Computed values

compound	symmetry	method	energy above hull (E_hull) [meV atom⁻¹]	E_coh [eV per atom]	density [g/cm3]	E_form (SOC) [eV per atom]
LaBiSnO6	P-31c	r2SCAN meta-GGA	36	5.00	6.92	-1.998
Tl3PbCl5	P41	r2SCAN+rVV10	5	3.16	6.45	-1.206
RbKAuAs	Ama2	r2SCAN+rVV10	6	2.74	5.43	-0.584
Rb2Hg2CrBr4	I4/mmm	r2SCAN+rVV10	36	2.62	5.63	-1.185